Simulation summary

NiTlTe [C2/m], on the lattice of NiTlSe by PBEsol+DMFT -> maximum PM-phase persistent d-shell moment 0.057 Bohr magnetons, largest instantaneous d-shell magnetic moment 0.946 Bohr magnetons, m*/m$_{band}$ 1.171
orthorhombic CsRbGa$_2$As$_2$O$_7$ [Imm2, orthorhombic] by r2SCAN meta-GGA -> average volume per atom 19.0 Å³/atom
monoclinic Ca$_2$FeSn$_2$ [C2/m, monoclinic] by r2SCAN meta-GGA -> enthalpy of formation -0.45 eV/atom
BaMg2Sb2 [P-3m1], Li on Mg's site, in the growth that favours it most by r2SCAN+rVV10 with HSE06 band edges -> formation energy at the VBM for charge state 0 0.89 eV, formation energy at the VBM for charge state -1 0.92 eV
monoclinic Ti$_4$AuZn$_5$ [C2/m, monoclinic] by r2SCAN meta-GGA -> calculated E$_{gap}$ with SO coupling 0.00 eV
orthorhombic CuCrO$_4$ (copper(II) chromate) [Cmcm, orthorhombic] by M06-SX -> total magnetic moment per atom 0.17 μB per atom
monoclinic TiVN$_2$ [P2/c, monoclinic], double counting: following, bands: pbesol, kelvin: 600 by PBEsol+DMFT at 600 K, paramagnetic -> PM-state E$_{gap}$ (DMFT) 0.0 eV
orthorhombic BaYCuS$_3$ [Cmcm, orthorhombic], shear strain of +3.38% between the [001] and [010] directions by DFT (PBEsol) -> strain energy 0.917 meV per atom, τ 0.415 GPa